First-principles data

| compound | symmetry | theory | result |
|---|---|---|---|
| Pt2Ti | Immm | TM | unit cell volume (Z = 2) 90.34 Å³; volume per atom 15.06 Å³ |
| Tl3NSe3 | R3m | SevenNet-l3i5 (machine-learned potential) | unit cell volume (hexagonal axes, 21 atoms) 572.0 Å³; volume per atom 27.24 Å³ |